Computed values

r2SCAN gives neutral V$_{Co}$ in fluorite-type CoSi$_2$ (Fm$\bar{3}$m) (Co-rich) a formation energy before relaxation of 2.22 eV and a Δμ$_{tot}$ of 0.0 Bohr magnetons.
r2SCAN + SOC gives Co$_5$FeNi$_2$ (I4/mmm) an orbital moment per Ni atom (M ∥ c) of 0.039 Bohr magnetons and a μ$_{orb}$ of Ni (spins ∥ a) of 0.043 Bohr magnetons.